Calculated properties

double perovskite La2CoIrO6; r2SCAN+U; average frequency weighted by the La partial VDOS 124 cm⁻¹; average frequency weighted by the Co partial VDOS 210 cm⁻¹; average frequency weighted by the Ir partial VDOS 185 cm⁻¹; average frequency weighted by the O partial VDOS 383 cm⁻¹
hexagonal Th7Ir3 (P63mc); r²SCAN; σ_abs/V for a small spherical nanoparticle in water at λ = 400–700 nm 17 μm²/μm³; σ_abs/V for a small spherical nanoparticle in water at λ = 700–1350 nm 3.0 μm²/μm³
cubic MnRuRhSb (F-43m); r²SCAN; color coordinate L* 72; a* (CIELAB colour) 2; CIE 1976 b* coordinate -1; C* value in CIELAB color space 2
orthorhombic VPdAu (Pmmm), +1% [001] uniaxial strain; OFR2; density of states N(E) averaged over approximately EF ± 0.2 eV 0.748 states/eV per atom
magnesium scandium selenide spinel, Mg_Sc; r2SCAN with HSE06 band edges (remark: further charges may be stable); number of unpaired electrons in the 0 charge state 1; number of unpaired electrons in the -1 charge state 0.00
10H-silicon carbide (P3m1), H_i; r2SCAN with HSE06 band edges; charge-state transition level (+/-) referenced to the VBM 1.85 eV; charge-state transition level (+/-) under the CBM 1.05 eV
triclinic Mo3Te2Se7Br10 (P-1); r2SCAN+rVV10; formation energy from the elements -0.52 eV atom⁻¹
cubic SrCu4F12 (Im-3); r²SCAN; intensity reflection coefficient at 450 nm 21 %; intensity reflection coefficient at 550 nm 29 %; intensity reflection coefficient at 633 nm 21 %; intensity reflection coefficient at 650 nm 21 %
trigonal Ag6I5Cl (P3m1); r2SCAN+rVV10; electric field gradient Vzz at Cl 0.93 ×10²¹ V/m²; Cl-site field-gradient asymmetry parameter 0.00; Cl NQCC (absolute value) 1.84 MHz; highest zero-field quadrupole resonance frequency of the Cl nuclei 0.922 MHz
Pt3Ni4 (R3); HSE; atomic volume 13.4 A^3/atom
chenite (Pb4Cu(SO4)2(OH)6); r2SCAN and HSE06; frequency ω of the strongest infrared-active mode 3494 cm⁻¹; band strength A of the most intense IR absorption 2591 km/mol; total IR intensity 17529 km/mol; highest polar LO phonon frequency 3727 cm⁻¹
trigonal BaB12H12 (barium dodecahydro-closo-dodecaborate) (P31c); r²SCAN; calculated minimum direct energy gap 6.29 eV